formula & symmetry & system & theory & remark & result \\
\hline
YCuOSe & P4/nmm & O vacancy & r2SCAN with HSE06 band edges & further charges may be stable & charge-state transition level (+2/+1) referenced to the VBM 0.96 eV; charge-state transition level (+2/+1) under the CBM 1.47 eV; charge-state transition level (+1/0) referenced to the VBM 1.71 eV; charge-state transition level (+1/0) under the CBM 0.72 eV \\
Cu$_{2}$GaAlSe$_{4}$ & I$\bar{4}$2m & $\mathrm{N_{Se}}$ & DD-RSH-CAM & further charges may be stable & charge-state transition level (0/-1) referenced to the VBM 0.93 eV; charge-state transition level (0/-1) under the CBM 0.97 eV \\
stillwellite-type LaSiBO$_{5}$ & P3$_{1}$ & $\mathrm{V_{O}}$, at (-0.05, 0.95, 0.45), Wyckoff 3a & DD-RSH-CAM & further charges may be stable & charge-state transition level (+2/0) referenced to the VBM 5.45 eV; charge-state transition level (+2/0) under the CBM 3.73 eV \\
baddeleyite (ZrO$_{2}$) & - & $\mathrm{V_{Zr}}$–$\mathrm{Ge_{Zr}}$ complex & DFT (r2SCAN) & Ge_Zr–v_Zr(-4) may not be converged; Ge_Zr–v_Zr(-6) may not be converged & charge-state transition level (-4/-6) referenced to the VBM 3.63 eV \\
Ca$_{2}$Mg$_{2}$GeSi & P4mm & $\mathrm{Al_{Mg}}$ & r2SCAN with HSE06 band edges & - & charge-state transition level (+1/0) referenced to the VBM 0.48 eV; charge-state transition level (+1/0) under the CBM 0.01 eV \\
CdInPSe & R3m & $\mathrm{Dy_{Cd}}$ & hybrid DFT (HSE06) & 4f levels left out & charge-state transition level (+1/0) referenced to the VBM 1.35 eV; charge-state transition level (+1/0) under the CBM 0.01 eV \\
Na3AsS3 & P213 & Na on As's site & r2SCAN with HSE06 band edges & - & charge-state transition level (+2/0) referenced to the VBM 1.04 eV; charge-state transition level (+2/0) under the CBM 2.39 eV; charge-state transition level (-1/-2) referenced to the VBM 2.04 eV; charge-state transition level (-1/-2) under the CBM 1.39 eV \\
burpalite (Na$_{2}$CaZrSi$_{2}$O$_{7}$F$_{2}$) & - & $\mathrm{V_{O}}$, at (0.13, 0.52, 0.23) on a 4e lattice site & DD-RSH-CAM & further charges may be stable & charge-state transition level (+2/0) referenced to the VBM 5.61 eV; charge-state transition level (+2/0) under the CBM 3.87 eV \\
Mg$_{3}$TeSe$_{2}$ & Cc & $\mathrm{Se_{i}}$ & hybrid DFT (HSE06) & - & charge-state transition level (+2/+1) referenced to the VBM 0.63 eV; charge-state transition level (+2/+1) under the CBM 2.61 eV; charge-state transition level (+1/0) referenced to the VBM 0.65 eV; charge-state transition level (+1/0) under the CBM 2.60 eV; charge-state transition level (0/-2) referenced to the VBM 2.64 eV; charge-state transition level (0/-2) under the CBM 0.60 eV \\
β-GaS & P63/mmc & Ga vacancy & r2SCAN+rVV10 with HSE06 band edges & - & charge-state transition level (-1/-3) referenced to the VBM 2.15 eV; charge-state transition level (-1/-3) under the CBM 0.25 eV \\
AgZnPO$_{4}$ & P2$_{1}$/c & $\mathrm{N_{O}}$, at (0.48, 0.54, 0.72) on a 4e lattice site & hybrid DFT (HSE06) & further charges may be stable & charge-state transition level (0/-1) referenced to the VBM 2.00 eV; charge-state transition level (0/-1) under the CBM 1.60 eV \\
SrTiN$_{2}$ & P4/nmm & $\mathrm{V_{N}}$, at (0.75, 0.25, 0), Wyckoff 2a & hybrid DFT (HSE06) & - & charge-state transition level (+3/+2) referenced to the VBM 0.57 eV; charge-state transition level (+3/+2) under the CBM 1.39 eV; charge-state transition level (+2/+1) referenced to the VBM 1.00 eV; charge-state transition level (+2/+1) under the CBM 0.96 eV; charge-state transition level (+1/0) referenced to the VBM 1.96 eV; charge-state transition level (+1/0) under the CBM 0.00 eV \\